First-principles data

Within r²SCAN, Ba3 Co1 O6 (space group C2/m, monoclinic) (remark: another spin order may be lower) is found to have a net moment m per formula unit of 3.0 μ_B.
Within GGA-PBEsol, Mn3 N1 Zn1 (space group Pm-3m, cubic) (remark: not the ground state) is found to have a magnetic moment of 3.98 μB/formula unit.
Within r²SCAN, Cu1 Ga1 Ti2 (space group Fm-3m, cubic) is found to have a magnetic moment per formula unit of 0.00 μB.
Pd1 Te4 (space group Pmna, orthorhombic) was studied in r²SCAN+rVV10, where its net moment equals 0.00 μB/formula unit.
Within r²SCAN+U, Co1 F4 (space group P2_1/c, monoclinic) (remark: the magnetic order is undecided) is found to have a net magnetic moment of 0.00 μB/formula unit.
Within r²SCAN, Ag2 Au3 Ga1 (space group C2/c, monoclinic) is found to have a magnetic moment per formula unit of 0.00 μB.
Hf1 Li1 N1 O1 (space group Pmmn, orthorhombic) was studied in HSE, where its magnetic moment per formula unit equals 0.00 μB.
Within r²SCAN, CaB5C2N2H3 (space group Cmc2_1, orthorhombic) is found to have a net magnetic moment of 0.00 μB/formula unit.
Within r²SCANh, Dy1 La1 O5 S2 Ti2 (space group I4mm, tetragonal) (remark: 4f moments left out) is found to have a magnetic moment per formula unit of 0.00 μB.
Within r²SCAN+U, Mn1 O5 Si2 (space group C2/c, monoclinic) is found to have a net magnetic moment of 0.00 μB/formula unit.
Fe1 V1 (space group P4/mmm, tetragonal) was studied in DFT-LDA (remark: another spin order may be lower), where its net moment per formula unit equals 1.46 μB.
Lu1 Nb1 O4 (space group P2/c, monoclinic) was studied in GGA-PBE, where its magnetic moment equals 0.00 μB/formula unit.